DFT results

hexagonal Mn5Rh (space group P-62m, hexagonal) / OFR2 / E_form: 0.04 eV atom⁻¹
orthorhombic Ba2GaSi3 (space group Fmmm, orthorhombic) / r²SCAN / E_form: -0.49 eV atom⁻¹
CaCd2ZnTe4 (space group I-4) / r²SCAN+D3(BJ) (remark: doubtful: it includes the strain energy of another functional's geometry) / E_form: -0.76 eV atom⁻¹
trigonal WMoO6 (space group P3m1, trigonal) / r²SCAN / E_form: -2.19 eV atom⁻¹
monoclinic C8H8N2O4S2 (space group P21/c, monoclinic) / r²SCAN+rVV10 / E_form: -0.33 eV atom⁻¹
tetragonal BeP2 (space group I-42d, tetragonal) / HSE06 / E_form: -0.29 eV atom⁻¹
SnGe3O8 (space group C2/m) / PBEsol / E_form: -1.76 eV atom⁻¹
monoclinic Pd5Cu2Au4 (space group C2/m, monoclinic) / r²SCAN / E_form: -0.09 eV atom⁻¹
orthorhombic Pt5RuGe2Si (space group Amm2, orthorhombic) / LDA / E_form: -0.38 eV atom⁻¹
cubic NbNi4Ru (space group F-43m, cubic) / r²SCAN / E_form: -0.16 eV atom⁻¹
tetragonal Sc3Ni4B4C3 (space group I4/mmm, tetragonal) / r²SCAN / E_form: -0.59 eV atom⁻¹
tetragonal Sr2ScO3Br (space group P4/nmm, tetragonal) / r²SCAN+rVV10 / E_form: -3.28 eV atom⁻¹
orthorhombic C5H10ClNO (space group P212121, orthorhombic) / r²SCAN+rVV10 / E_form: -0.34 eV atom⁻¹
orthorhombic Hf3FeC (space group Cmcm, orthorhombic) / r²SCAN / E_form: -0.43 eV atom⁻¹
rhombohedral Mn3VBr8 (space group R-3m, rhombohedral) / r²SCAN+U+rVV10 / E_form: -1.25 eV atom⁻¹
hexagonal FrScSe2 (space group P63/mmc, hexagonal) / SG4 / E_form: -1.51 eV atom⁻¹